First-principles data

## SrZrxSn1−xO3 (x = 0.625) [I4/mcm], substitutionally disordered alloy
DFT (r2SCAN) results
remark: The cell didn't keep the structure that is given, since the atoms of one kind of site moved 0.33 Å together, so its values are those of a distorted form
alloy mixing energy E_mix: -12.6 meV atom⁻¹
solid-solution interaction parameter W: -0.268 eV per shared site
density ρ: 5.76 g/cm^3
relative volume deviation from Vegard's law: 0.1 %

## Zn0.5Mn0.5S [F-43m], random alloy
DFT (r2SCAN) results
alloy mixing energy E_mix: 15.1 meV atom⁻¹
solid-solution interaction parameter W: 0.121 eV per shared site
density ρ: 3.73 g/cm^3
relative volume deviation from Vegard's law: 0.5 %

## VxGe1−xO2 (x = 0.875) [Pmma], substitutionally disordered alloy
r²SCAN+U results
remark: The cell didn't keep the structure that is given, since the atoms of one kind of site moved 0.10 Å together, so its values are those of a distorted form
alloy mixing energy E_mix: -0.4 meV atom⁻¹
solid-solution interaction parameter W: -0.010 eV per shared site
net spin moment ms: 0.29 μ_B/atom
density ρ: 4.85 g/cm^3
relative volume deviation from Vegard's law: -0.1 %

## NbxW1−xB (x = 0.733) [Cmcm], substitutionally disordered alloy
DFT (r2SCAN) results
alloy mixing energy E_mix: -19.0 meV atom⁻¹
solid-solution interaction parameter W: -0.194 eV per shared site
density ρ: 9.59 g/cm^3
relative volume deviation from Vegard's law: -0.4 %

## Cu2CdGeTe3Se [I-42m], random alloy
r²SCAN+rVV10 results
alloy mixing energy E_mix: 10.3 meV atom⁻¹
solid-solution interaction parameter W: 0.110 eV per shared site
density ρ: 6.00 g/cm^3
relative volume deviation from Vegard's law: 0.0 %

## MoWB [I4/mcm], random alloy
DFT (r2SCAN) results
remark: The cell didn't keep the structure that is given, since the atoms of one kind of site moved 0.17 Å together, so its values are those of a distorted form
alloy mixing energy E_mix: -8.5 meV atom⁻¹
solid-solution interaction parameter W: -0.051 eV per shared site
density ρ: 13.17 g/cm^3
relative volume deviation from Vegard's law: 0.1 %

## Cu1.917Ag1.083PSe4 [Pmn21], random alloy
DFT (r2SCAN) results
alloy mixing energy E_mix: 15.6 meV atom⁻¹
solid-solution interaction parameter W: 0.181 eV per shared site
density ρ: 5.56 g/cm^3
relative volume deviation from Vegard's law: 0.3 %

## Y5Si1.5Ga1.5 [P63/mcm], random alloy
DFT (r2SCAN) results
alloy mixing energy E_mix: -8.4 meV atom⁻¹
solid-solution interaction parameter W: -0.089 eV per shared site
net spin moment ms: 0.01 μ_B/atom
density ρ: 4.79 g/cm^3
relative volume deviation from Vegard's law: -0.1 %

## (ZrxTa1−x)2Si (x = 0.75) [I4/mcm], substitutionally disordered alloy
DFT (r2SCAN) results
alloy mixing energy E_mix: 16.8 meV atom⁻¹
solid-solution interaction parameter W: 0.134 eV per shared site
density ρ: 7.69 g/cm^3
relative volume deviation from Vegard's law: -0.6 %

## GaN0.964As0.036 [P63mc], random alloy
DFT (r2SCAN) results
alloy mixing energy E_mix: 48.3 meV atom⁻¹
solid-solution interaction parameter W: 2.803 eV per shared site
density ρ: 6.11 g/cm^3
relative volume deviation from Vegard's law: -0.1 %

## Cd0.1Mg0.9CN2 [R-3m], random alloy
DFT (r2SCAN) results
alloy mixing energy E_mix: 3.3 meV atom⁻¹
solid-solution interaction parameter W: 0.145 eV per shared site
density ρ: 2.74 g/cm^3
relative volume deviation from Vegard's law: 0.1 %

## GaSb1−xAsx (x = 0.111) [F-43m], substitutionally disordered alloy
r²SCAN+rVV10 results
alloy mixing energy E_mix: 9.0 meV atom⁻¹
solid-solution interaction parameter W: 0.183 eV per shared site
density ρ: 5.58 g/cm^3
relative volume deviation from Vegard's law: 0.0 %